Computed values

Mg2PtAuSnSb (space group #160) was studied in r²SCAN+rVV10, where its width of the transparency window above the lowest plasmon equals 0.00 eV, its bandwidth of hyperbolic dispersion equals 0.00 eV, its C* equals 37, its L* value equals 59, its a* value equals 37 and its color coordinate b* equals -5.
Ba$_{6}$AsSe$_{2}$Cl$_{3}$ (space group C2/m, monoclinic) was studied in r²SCAN+rVV10, where its wavelength of the dip in reflectivity equals 740 nm and its reflectance at the dip minimum equals 1 %.
Within r2SCAN, YHf2Ir2 (space group I4/mmm) is found to have a reflectivity (450 nm) of 38 %, a reflectivity (550 nm) of 45 %, a reflectivity (633 nm) of 47 % and a reflectivity (650 nm) of 48 %.
Within r²SCAN+U, Sr$_{4}$Ca$_{4}$Mn$_{7}$FeO$_{24}$ (space group Cm, monoclinic) is found to have a formation energy per atom of -2.47 eV atom⁻¹.
Within a dielectric-dependent hybrid + SOC, the interface of LaGaO$_{3}$ with Ba$_{x}$Sr$_{1-x}$TiO$_{3}$ (x = 0.5) (substrate: Ba$_{0.5}$Sr$_{0.5}$TiO$_{3}$(001)) is found to have a ΔE$_{v}$ (first layer relative to the second layer) of -0.331 eV, a computed bandgap of the first layer of 5.60 eV and a computed bandgap of the second layer of 3.29 eV.
EuTiW$_{17}$S$_{35}$ (space group P3m1, trigonal) was studied in r²SCAN+rVV10, where its density ρ equals 7.46 g cm⁻³, its energy relative to the most stable decomposition products equals 53 meV atom⁻¹ and its cohesive energy of the solid equals 5.72 eV atom⁻¹.
Within PBEsol, Ba4H4IBr3 (space group I4mm) is found to have a Debye temperature (elastic) of 204.6 K.
γ-silver iodide was studied in r²SCAN+rVV10, where its Bader volume averaged over Ag sites equals 25.5 Å^3 and its Bader volume averaged over I sites equals 43.6 Å^3.
Within r2SCAN, Ra2AmF8 (space group C2/m) is found to have a magnetic moment on the americium atom of 4.53 μB.
Within r²SCAN+rVV10 with HSE06 band edges, an Au(001) coating on Al$_{2}$O$_{3}$(0001) (corundum structure) is found to have an n-SBH of 5.81 eV. In experiments on Au on Al2O3 (amorphous), the Schottky barrier for electrons is 4.1 eV (ALD film on (100) Si, not crystallized, internal photoemission).
PdZrF$_{6}$ (space group R$\bar{3}$, rhombohedral) was studied in TM, where its 589 nm reflectivity equals 3.600 %, its index of refraction at 589 nm equals 1.468, its k at 589 nm equals 0.009, its index of refraction at 193 nm equals 1.557 and its k at 193 nm equals 0.130.
Cs$_{2}$TlZrOF$_{5}$ (space group I4mm, tetragonal) was studied in r²SCAN + SOC, where its spin splitting of the valence band equals 0.00 meV and its conduction band spin-splitting energy equals 60 meV.
Carbon incorporated on the oxygen sublattice (C$_\text{O}$) in Ca$_{3}$SiO (space group Imma, orthorhombic) (1/6 substitution) was studied in PBEsol (remark: doubtful: the moment doesn't fit the electron count, so bands are partly filled on this k-mesh), where its total magnetization of the cell equals 0.739 μB and its maximum atom-resolved spin moment equals 0.294 μB.
rhombohedral lithium niobate (space group R3c, rhombohedral) was studied in r2SCAN, where its P$_{s}$ equals 83.5 μC/cm², its upper limit of the energy barrier to polarisation reversal equals 32.5 meV atom⁻¹, its upper bound on the polar well depth equals 32.5 meV atom⁻¹, its intrinsic coercive field E$_{c}$ (upper bound) equals 9.1 MV/cm and its energy difference ΔE (non-polar reference minus polar structure) equals 32.5 meV atom⁻¹. When it is measured, the spontaneous polarisation is 70 μC/cm² (single crystal, 298 K).
the In$_{4}$Se$_{3}$(010) (Pnnm)/Cs$_{2}$O(10$\bar{1}$4) (R$\bar{3}$m) interface was studied in r²SCAN+rVV10, where its W$_{sep}$ equals 0.523 J m-2, its shortest film–substrate distance equals 2.02 Å and its interfacial dipole equals 2.34 eV.
Within r2SCAN, Sr$_{2}$Y$_{2}$CP$_{2}$ (space group R$\bar{3}$m, rhombohedral) is found to have a magnetic moment per atom of 0.00 μ_B/atom.
Within r²SCAN+D3(BJ)+SOC, the (010) surface of YSc2Hf3N6 (space group C2/m) (4.8 Å film) is found to have a WF of 2.86 eV.
a-Si-Y-K-Ca-O (cation ratio Si:Y:K:Ca = 52:29:13:6) was studied in r²SCAN with HSE06's shift (remark: a learned potential made the glass), where its computed optical band gap (Tauc) equals 6.611 eV and its index of refraction at 633 nm equals 1.647.
Within r²SCAN with HSE06 band edges, a vacancy on the aluminum sublattice (V$_\text{Al}$) in Ca$_{3}$AlP$_{3}$ (space group Pnma, orthorhombic) (in the growth regime where the defect forms most readily) (remark: further charges may be stable) is found to have a defect formation energy at the valence band maximum (q = +3) of 1.10 eV, a defect formation energy at the valence band maximum (q = +2) of 1.50 eV, a defect formation energy at the valence band maximum (q = +1) of 2.09 eV, a defect formation energy at the valence band maximum (q = 0) of 2.94 eV, a defect formation energy at the valence band maximum (q = -1) of 3.25 eV and a defect formation energy at the valence band maximum (q = -2) of 3.83 eV.
Within r²SCAN+U, SrCoF$_{4}$ (space group I4$_{1}$/a, tetragonal) is found to have a mean Co spin moment together with the spin it induces in its surroundings of 3 μB.
Within HSE06, Nb$_{2}$MoCo (space group P4/mmm, tetragonal) is found to have a bulk modulus of 200 GPa.
Within r2SCAN, NaBiMgS$_{3}$ (space group P2$_{1}$/m, monoclinic) is found to have a m$_{e}$*[010] of 0.26 m_e, a m$_{e}$* at 17° from the ab-plane normal of 0.30 m_e and an electron effective mass m$_{e}$* at 17° from a of 1.9 m_e.
Within HSE06, GaAlAsSb (space group Pmc21) is found to have a computed band-gap energy of 0.94 eV.
the CaO(100) (Fm$\bar{3}$m)/YN(100) (Fm$\bar{3}$m) interface was studied in r²SCAN+rVV10, where its W$_{sep}$ equals 2.21 J m-2, its shortest film–substrate distance equals 2.41 Å and its interfacial dipole equals -1.15 eV.